Calculated properties

UK3Cl7 (space group Cm, #8)
functional: r2SCAN+U
U-projected spin moment magnitude from a calculation with spin-orbit coupling: 1.77 μB
net spin moment with SOC: 1.89 μB per formula unit

SrPdIn2 (space group Cmcm)
functional: r2SCAN
current spin polarization P (majority minus minority): 0.00 %
smallest unscreened plasma frequency for any polarisation direction: 3.84 eV
highest Drude plasma frequency along any direction: 4.74 eV
ρ × λ: 18.6 10⁻¹⁶ Ω m²
resistivity–mean free path product along the most favorable axis: 15.8 10⁻¹⁶ Ω m²
resistivity–mean free path product along the least favorable axis: 21.8 10⁻¹⁶ Ω m²

BiZrTaO6 (space group P-31c)
functional: r2SCAN
shortest Ta–O bond length: 1.99 Å
shortest Zr–O bond length: 2.10 Å
shortest Bi–O bond length: 2.39 Å

Zn7MgO8 (space group Cm, #8)
functional: r2SCAN
mean αL (1000 K): 6.2 10⁻⁶/K
mean αL (1300 K): 6.3 10⁻⁶/K

PtSrAs (space group P63/mmc, #194)
functional: PBEsol+SOC
transition temperature Tc calculated with μ* set to 0.10: 4.2 K
transition temperature Tc calculated with μ* set to 0.16: 2.3 K

Na2TiTeO6 (space group R3)
functional: MACE-MPA-0 (machine-learned potential)
lowest zone-center optical phonon frequency (negative if imaginary): 138.6 cm-1

MnGdTlSe3 (space group Cmcm, #63)
functional: HSE06
computed energy band gap: 2.44 eV

WSiO5 (space group C2/c)
functional: r2SCAN
cohesive energy with SOC: 6.33 eV atom⁻¹

cubic lanthanum titanium trioxide, (210) surface, terminated by half a plane of TiO2 over LaO
functional: r2SCAN
surface formation energy: 1.44 J m⁻²

fcc Au(111)/α-Bi2Ti4O11(201)
functional: r2SCAN+rVV10 with HSE06 band edges
remark: this method failed a lab check: a barrier's change between two metals on one substrate
electron Schottky barrier: 0.546 eV
hole Schottky barrier: 3.01 eV

Na4TiS4 (space group P-421c)
functional: r2SCAN
convex hull distance ΔE_hull: 15 meV per atom
cohesion energy: 3.76 eV atom⁻¹
volumetric mass density: 2.16 g/cc

Rb3SmP2S8 (space group P21), (001) surface, ending in Rb over S, from the bulk band edges
functional: HSE06
remark: 4f levels left out
E_vac − E_VBM: 5.13 eV

YNbO4 (space group C2/m), O vacancy, site 4i at 0.13 0 0.97, in the growth that favours it most
functional: r2SCAN with HSE06 band edges
remark: further charges may be stable; By its imaginary polar vibration the perfect crystal would distort at 0 K, and these numbers are for the undistorted form
defect formation energy ΔHD,q (q = +2, EF = EV): -4.96 eV
defect formation energy ΔHD,q (q = +1, EF = EV): -0.92 eV
defect formation energy ΔHD,q (q = 0, EF = EV): 3.15 eV

TbCu4Al8 (space group I4/mmm)
functional: r2SCAN
root-mean-square band velocity at EF: 6.80 10⁵ m/s

KAuBrCl2 (space group C2/m)
functional: r2SCAN+rVV10
computed smallest direct band-gap energy Eg,dir: 1.02 eV
computed band gap with SOC: 0.79 eV

PdZnTeO6 (space group P-31c, #163), electrons as charge carriers
functional: HSE06+SOC
largest ratio of power factor to scattering time at 300 K: 23 ×10¹⁰ W/(m K² s)
largest ratio of power factor to scattering time at 600 K: 38 ×10¹⁰ W/(m K² s)
largest ratio of power factor to scattering time at 900 K: 45 ×10¹⁰ W/(m K² s)

P2WO8 (space group P-1), H substituting for O (site 4 of 6), 1 in 32
functional: r2SCAN+rVV10
remark: doubtful: differences from other cells or methods may come from unequal k-meshes, smearings or other settings
highest spin moment of any atom: 0.206 μB

KV4O8 (space group C2/m)
functional: r2SCAN+U shifted to the HSE06 gap
static index of refraction (electronic only): 2.57
clamped-ion dielectric permittivity ε(∞): 6.59
589 nm refractive index: 2.49
long-wavelength refractive-index anisotropy: 0.274
birefringence at a wavelength of 589 nm: 0.685
photon energy hν at the 1 per micron onset of direct absorption: 1.57 eV

RhRu5 (space group P-6m2, #187), (11-20) surface, 8.1 Å film
functional: optB88-vdW
E_vac − EF: 4.77 eV

Ti2Sc2LiN5 (space group P41, #76)
functional: HSE06
net magnetic moment μ: 0.00 μB per atom

WReS3Se (space group P3m1, #156)
functional: v2-sregTM
average DOS within approximately ±0.2 eV of the Fermi level: 0.496 states/eV per atom

La-123 (Ba2LaCu3O7) (space group P4mm, #99)
functional: HSE06
computed energy band gap: 0.80 eV

Au4Sr3As2 (space group C2/m, #12)
functional: r2SCAN+rVV10
Re(ε) at 633 nm: 11
Im(ε) at 633 nm: 14

a-Ge0.31Ti0.31Si0.19Te0.19O2
functional: r2SCAN with HSE06's shift
remark: a learned potential made the glass
computed optical band gap (Tauc): 4.234 eV
n (λ = 633 nm): 1.871

ZrMnSr2Se5 (space group Cmc21, #36)
functional: r2SCAN+rVV10
C11: 96.9 GPa
C12: 26.1 GPa
C13: 28.5 GPa
C22: 69.3 GPa
C23: 31.7 GPa
C33: 54.2 GPa

arsenic pentachloride (AsCl5) (space group P21/c, #14)
functional: GW (G0W0 from PBE)
computed energy band gap: 3.39 eV

MnBaB2O5 (space group P21/c, #14), at 300 K
functional: r2SCAN+U
frequency ω at which the normalized cumulative κL reaches 50%: 44 cm-1
frequency ω at which the normalized cumulative κL reaches 90%: 115 cm-1

Sn2Al2KRb (space group P4mm, #99)
functional: r2SCAN
magnitude of CQ(K): 1.49 MHz
highest zero-field quadrupole resonance frequency of the K nuclei: 0.745 MHz
Vzz(Al): -1.07 ×10²¹ V/m²
asymmetry parameter η of the Al EFG tensor: 0.20
magnitude of CQ(Al): 3.80 MHz
highest zero-field quadrupole resonance frequency of the Al nuclei: 1.13 MHz

NiAs-type titanium arsenide
functional: LAK
cell volume per atom: 18.1 Å3/atom

GdSbO4 (space group I41/a)
functional: HSE06
computed energy band gap: 4.21 eV

FeSrOSe (space group Pnma, #62)
functional: r2SCAN
Néel temperature: 235 K
T_ord (mean field): 577 K
TCW: -454 K
magnon energy bandwidth: 83 meV
largest spin-wave velocity: 31 km s⁻¹
slowest spin-wave velocity vsw: 8.8 km s⁻¹

YW2Si2C (space group P4/mmm)
functional: r2SCAN
N(EF) including spin-orbit coupling: 0.38 per eV per atom
cohesive energy with SOC: 6.40 eV atom⁻¹